| formula | space group | system | functional | result |
|---|---|---|---|---|
| W-Mo-Cr compound W₃Mo₄Cr | P4/mmm | - | r²SCAN | plasma frequency 6.22 eV; rms Fermi velocity 6.51 ×10⁵ m/s; resistivity times mean free path 8.92 ×10⁻¹⁶ Ω m²; lowest plasma frequency 5.85 eV; highest plasma frequency 6.39 eV; resistivity times mean free path along best axis 8.51 ×10⁻¹⁶ Ω m² |
| As5 In6 N1 | P31m | (101̄0) biaxial strain, ε = +0.5% | r²SCAN | lowest optical phonon at the zone centre (negative if imaginary) 46.68 cm⁻¹ |
| MnFe3Si8 | P4/mmm | - | r²SCAN | mean Bader basin volume (Mn) 10.6 Å³; mean Bader basin volume (Fe) 11.3 Å³; mean Bader basin volume (Si) 13.0 Å³ |
| Sr2Ni4Ga3 | Cmce | - | r²SCAN | plasma frequency 3.19 eV; rms Fermi velocity 3.62 ×10⁵ m/s; resistivity times mean free path 18.7 ×10⁻¹⁶ Ω m²; lowest plasma frequency 3.04 eV; highest plasma frequency 3.39 eV; resistivity times mean free path along best axis 16.6 ×10⁻¹⁶ Ω m² |